Simulation summary

Calculations on rhombohedral ordered In0.5Ga0.5P (R-3m) with DFT-r2SCAN yield a volume of the conventional unit cell (hexagonal axes, 12 atoms) of 224.5 Å³ and a volume per atom of 18.71 Å³. With PET-OMat-S (machine-learned potential), we obtain for orthorhombic CsKPdBr4 (Pmmm) a unit-cell volume of 284.1 Å³ and a number of atoms in the cell of 7.